r2SCAN+rVV10 predicts that monoclinic Na2Sr3PaS6 [C2/m] has a Pa-site μ_spin magnitude (incl. SOC) of 0.86 μ_B and a total spin moment M_spin with spin–orbit coupling (SOC) of 0.93 μB per formula unit.
r2SCAN meta-GGA gives tetragonal Ce2WN4 [I4/mmm] a Ce-site μ_spin magnitude (incl. SOC) of 0.57 μ_B.
r2SCAN+rVV10 predicts that K2ThNpTe4 [P2/m] has a Np-site μ_spin magnitude (incl. SOC) of 3.74 μ_B.
r2SCAN meta-GGA predicts that CoPt5Cu4 [P4/mmm] has a Co-site μ_spin magnitude (incl. SOC) of 2.24 μ_B and a total spin moment M_spin with spin–orbit coupling (SOC) of 2.86 μB per formula unit.
r2SCAN+rVV10 gives Rb2Sc2US6 [C2/m] a U-site μ_spin magnitude (incl. SOC) of 1.75 μ_B.
r2SCAN meta-GGA predicts that monoclinic RhPd4Au [C2/m] has a Rh-site μ_spin magnitude (incl. SOC) of 1.23 μ_B, a Pd-site μ_spin magnitude (incl. SOC) of 0.37 μ_B and a total spin moment M_spin with spin–orbit coupling (SOC) of 2.69 μB per formula unit.
r2SCAN meta-GGA predicts that tetragonal Gd3PuB24 [P4/mmm] has a Gd-site μ_spin magnitude (incl. SOC) of 6.95 μ_B, a Pu-site μ_spin magnitude (incl. SOC) of 4.89 μ_B and a total spin moment M_spin with spin–orbit coupling (SOC) of 0.14 μB per formula unit.
r2SCAN meta-GGA predicts that cubic BaU2N4 [Fd-3m] has a U-site μ_spin magnitude (incl. SOC) of 0.85 μ_B and a total spin moment M_spin with spin–orbit coupling (SOC) of 1.85 μB per formula unit.
r2SCAN meta-GGA gives orthorhombic W2RuB2 [Immm] a Ru-site μ_spin magnitude (incl. SOC) of 0.24 μ_B.
r2SCAN meta-GGA predicts that rhombohedral LiCe3Pa3S8 [R-3m] has a Ce-site μ_spin magnitude (incl. SOC) of 0.97 μ_B, a Pa-site μ_spin magnitude (incl. SOC) of 0.81 μ_B and a total spin moment M_spin with spin–orbit coupling (SOC) of 0.15 μB per formula unit.
r2SCAN+rVV10 gives orthorhombic CaYbInSe4 [Pnma] an Yb-site μ_spin magnitude (incl. SOC) of 0.60 μ_B.
r2SCAN+U+rVV10 predicts that NiMn2I6 [C2/m] has a Ni-site μ_spin magnitude (incl. SOC) of 1.53 μ_B, a Mn-site μ_spin magnitude (incl. SOC) of 4.61 μ_B and a total spin moment M_spin with spin–orbit coupling (SOC) of 8.01 μB per formula unit.